Simulation summary

| compound | functional | remark | Allen-Feldman thermal conductivity at 300 K [W/(m K)] | thermal diffusivity at 300 K [mm²/s] |
|---|---|---|---|---|
| a-Sn–Ga–In–O (14.1 at.% Sn, 11.9 at.% Ga, 11.2 at.% In and 62.8 at.% O) | r2SCAN+rVV10 | a learned potential made the glass; this method failed its lab check; its conductivities tend to be low | 0.817 | 0.328 |
| amorphous Zn67In20Ga13 oxide | r2SCAN+rVV10 | a learned potential made the glass; this method failed its lab check; its conductivities tend to be low | 0.770 | 0.292 |
| a-Si–B–O–N (32.5 at.% Si, 1.7 at.% B, 62.5 at.% O and 3.3 at.% N) | r2SCAN+rVV10 | a learned potential made the glass; the cells have voids; this method failed its lab check; its conductivities tend to be low | 0.950 | 0.571 |
| a-SiN:H (42 at.% Si, 32 at.% N and 26 at.% H, mass density 2.024 g cm⁻³) | r2SCAN+rVV10 | a learned potential made the glass; this method failed its lab check; its conductivities tend to be low | 0.627 | 0.380 |
| a-Zn–Sn–In–W–O (13.5 at.% Zn, 11.6 at.% Sn, 7.5 at.% In, 4.9 at.% W and 62.5 at.% O) | r2SCAN+rVV10 | a learned potential made the glass; this method failed its lab check; its conductivities tend to be low | 0.723 | 0.289 |